Crystal, Symmetry, Case, Method, Remark, Result, observed
Y2ZnAl2, P4/mbm, -, r²SCAN, -, plasma frequency 2.66 eV; √⟨v_F²⟩ 3.96 ×10⁵ m/s; ρ·λ 30.0 ×10⁻¹⁶ Ω m²; lowest Drude plasma frequency 2.50 eV; max. plasma freq. 2.96 eV; ρλ along the most favorable axis 23.1 ×10⁻¹⁶ Ω m², -
hexagonal TlCsO2, "P63/mmc, hexagonal", -, "r2SCANh, of the electrons alone, at long wavelengths", -, refractive index anisotropy (Δn) 0.237; refr. index 2.195, -
Mg4PdGa, I422, -, r²SCAN, -, real permittivity ε′ at 633 nm -18; dielectric loss factor ε″ at 633 nm wavelength 17, -
thortveitite-type indium disilicate(001) surface, -, "outermost layer half a layer of In, subsurface 2 O, from the bulk band edges", HSE06, -, surface ionization potential (IP) 8.92 eV, -
hexagonal InPt2La(10-10) surface, "P63/mmc, hexagonal", "outermost layer 2 In, subsurface LaPt2 and, on the other side, outermost layer LaPt2, subsurface LaPt2", r²SCAN, -, average surface energy of the two slab faces 1.19 J/m2; mean tensile surface stress averaged over in-plane directions 1.6 N/m, -
AgI3, R-3m, -, MS0, -, cell volume per atom 39.7 Å³/atom, -
amorphous In60Sn35Ga5 oxide, -, -, r2SCAN+rVV10, a learned potential made the glass, mass per unit volume 6.635 g/cm^3; E-modulus 114.658 GPa; cation coordination number (mean) 5.658; average bond length 2.112 angstrom; formation energy -1.785 eV per atom, -
cubic neodymium hexaboride (NdB6), "Pm-3m, cubic", -, PBE+D3, -, K_0 182 GPa, "bulk modulus 205 GPa (single crystal, 200 K, ultrasonic)"
tetragonal AuAg2AsS4, "I-4, tetragonal", -, r²SCAN, has imaginary modes, min. phonon freq. (imag. as negative) -40 cm-1, -
orthorhombic Ni5LaGe2, "Immm, orthorhombic", -, r²SCAN, -, K_0 143 GPa, -
PtCuAg, I4mm, -, r²SCAN, -, average Bader charge of Pt -0.39 e; average Bader charge of Cu 0.29 e; average Bader charge of Ag 0.09 e, -
trigonal GeAs4Te7, "P-3m1, trigonal", -, vdW-DF3-opt2, -, cell volume per atom 27.6 Å³/atom, -
triclinic SnKH, "P-1, triclinic", "In-on-Sn substitution, substituted fraction x = 1/12", vdW-DF-cx, doubtful: it includes the strain energy of another functional's geometry, substitution energy 0.71 eV, -
tetragonal Mn2PrBaO5, "P4/mmm, tetragonal", -, r2SCAN+U, -, Ba 5d partial density of states at the Fermi level per eV per Ba atom 0.002; Pr 5d partial density of states at the Fermi level per eV per Pr atom 0.008; Mn 3d partial density of states at the Fermi level per eV per Mn atom 0.19; O 2p partial density of states at the Fermi level per eV per O atom 0.057, -
rhombohedral Nb3TaLi4O12, "R3, rhombohedral", -, r²SCAN, -, elastic constant C15 -0.3 GPa, -
rhombohedral InScO3, "R-3, rhombohedral", -, derived from the RPA on the volume (on r2SCAN's orbitals), -, ρ_RPA 5.66 g/cm^3, -
triclinic C17H15ClO, "P-1, triclinic", -, HSE06, -, calculated band gap 2.87 eV, -
Na3SbO3, I-43m, Sb on Na's site, r2SCAN with HSE06 band edges, -, (-/2-) double acceptor level above the valence band 3.65 eV; (-/2-) double acceptor level below the conduction band 0.43 eV, -
rutile vanadium dioxide(101) surface, -, "outermost layer O, subsurface V", r²SCAN, -, "O surface-atom displacement along the outward normal, referenced to the slab center 0.04 angstrom", -
tetragonal GaCd2LiTe4, "I-42m, tetragonal", external pressure of 6 GPa, r²SCAN, -, dilatation ΔV/V -12.30 %, -
triclinic GaAuBrCl3, "P1, triclinic", -, r2SCAN+rVV10, -, enthalpy of formation -0.89 eV per atom, -
K4Nb2S11, Pca21, on the r2SCAN+rVV10 structure, HSE06 with spin-orbit coupling, -, calculated lowest direct bandgap 2.28 eV, -
cubic copper(I) oxide (Cu2O), "Pn-3m, cubic", Zn–Zn defect pair (Zn_Cu–Zn_Cu), r²SCAN, -, (2+/+) double donor level above the valence band -0.05 eV; (+/0) donor level above the valence band 0.04 eV, -
orthorhombic In6Ba4O13, "Iba2, orthorhombic", -, r²SCAN, signs depend on the cell's orientation, e15 0.05 C m⁻²; e24 -0.42 C m⁻²; e31 0.05 C m⁻²; e32 -0.42 C m⁻²; e33 0.29 C m⁻², -
orthorhombic MoPO4, "Cmcm, orthorhombic", -, r²SCAN, -, largest local moment 1.64 μ_B; volume magnetization μ_0M 0.00 T; energy of the lowest non-ferromagnetic order relative to the ferromagnetic state -85 meV per magnetic atom, -
MgZrN2, R-3m, interstitial N, r2SCAN with HSE06 band edges, further charges may be stable, (3+/2+) triple donor level above the valence band 0.35 eV; (3+/2+) triple donor level below the conduction band 1.69 eV; (2+/+) double donor level above the valence band 0.81 eV; (2+/+) double donor level below the conduction band 1.23 eV; (+/-) transition level above the valence band 1.32 eV; (+/-) transition level below the conduction band 0.72 eV, -
monoclinic C6H6AsBrO3, "P21/c, monoclinic", -, r2SCAN+rVV10 shifted to the HSE06 gap, -, "E_onset (direct absorption, α = 1/μm) 5.02 eV; calculated offset of the absorption onset above the band gap 0.03 eV; E_onset (direct absorption, α = 10/μm) 5.12 eV; optical absorption coefficient for vertical transitions at a wavelength of 589 nm 0.00 per μm; ideal solar cell efficiency η (thickness L = 0.5 μm, direct absorption) 0.0 %", -
trigonal CrCdNaCl6, "P-31c, trigonal", -, r2SCAN+U+rVV10 shifted to the HSE06 gap, -, RI (long-wavelength limit) 1.83; ε_∞ 3.34; real part of the complex refractive index at 589 nm 1.87; long-wavelength refractive-index anisotropy 0.030; birefringence at 589 nm 0.033; Abbe number (ν_d) 28, -
NbCoB2, Pnma, -, rVV10, -, density of electronic states g(E) within roughly 0.4 eV on either side of the Fermi level 0.543 states/eV per atom, -
hexagonal AuSn(0001)/cubic SiGe(110) Schottky contact, -, -, r2SCAN+rVV10 with HSE06 band edges, this method failed a lab check: a barrier's change between two metals on one substrate, n-type Schottky barrier 0.91 eV; p-type Schottky barrier 0.10 eV, -
Y2Pt2Zn, Immm, -, r²SCAN, -, average Bader volume per Y atom 15.6 Å3; average Bader volume per Pt atom 27.2 Å3; average Bader volume per Zn atom 17.1 Å3, -
rhombohedral TaNS, "R-3m, rhombohedral", -, HSE06, -, calculated E_g (1L) 1.56 eV, -